Simulation summary

tetragonal MnAu2I4 [I-42m] by r²SCAN+U+rVV10 => magnetic moment 0.00 μB per atom
triclinic ScMoO3 [P-1] by r2SCAN => magnetic moment 0.00 μB per atom
rhombohedral TiTa7Fe4Ir6Sn8 [R3m] by r2SCAN => magnetic moment 0.00 μB per atom
trigonal Fr3NaCd2F9 [P-3m1] by r2SCAN => magnetic moment 0.07 μB per atom
FeSi-type manganese monosilicide by HSE06+D3 (remark: in its own antiferromagnetic order) => magnetic moment 0.00 μB per atom; vs experiment: saturation moment per atom 0.2 μB (magnetization measurement)
rhombohedral Na6PuO6 [R-3] by r²SCAN+U => magnetic moment 0.15 μB per atom
trigonal Zn2NiRe2TeO14 [P-31c] by HSEsol => magnetic moment 0.00 μB per atom
pyrolusite (manganese dioxide), +1.5% equibiaxial strain in (001) by r2SCAN => magnetic moment 0.00 μB per atom
rhombohedral MgMnTi2O6 [R3] by r²SCAN+U => magnetic moment 0.00 μB per atom
orthorhombic PbGeS2 [Pmc2_1] by HSE06+D3 => magnetic moment 0.00 μB per atom
TiCo6Pt5 [Cmmm], on the lattice of TiCo6Al5 by PBEsol => magnetic moment 0.70 μB per atom
rhombohedral RbOsF6 [R-3m] by r2SCAN => magnetic moment 0.00 μB per atom
Fe4CoAl2 [R-3m], at 6 GPa by r2SCAN => magnetic moment 1.49 μB per atom
monoclinic Ba2Cu2RuO6 [C2/m] by r2SCAN => magnetic moment 0.00 μB per atom
Th3Al2C [I4/mmm] by r2SCAN => magnetic moment 0.00 μB per atom
cubic La4Ir2F [Fd-3m] by r2SCAN => magnetic moment 0.11 μB per atom
hexagonal Mo5P3 [P6_3/mcm] by r²SCAN+rVV10 => magnetic moment 0.00 μB per atom
triclinic BeSnBi2 [P-1] by r²SCAN+rVV10 => magnetic moment 0.00 μB per atom
monoclinic CsHgNiCl6 [C2] by r²SCAN+U+rVV10 => magnetic moment 0.00 μB per atom
rhombohedral Mo3CrN4 [R-3m] by SCAN+rVV10 (remark: doubtful) => magnetic moment 0.36 μB per atom
tetragonal ScMn4P2 [P4_2/mnm] by r2SCAN => magnetic moment 0.00 μB per atom
Zn2GeSiAs4 [I-4] by r²SCAN+rVV10 => magnetic moment 0.00 μB per atom
orthorhombic PaRuV2O8 [Cmmm] by r²SCAN+U => magnetic moment 0.00 μB per atom
D019 Fe3Ga [P6_3/mmc], ε_biax = -3% in the (0001) plane, all other strains zero by PBEsol => magnetic moment 1.44 μB per atom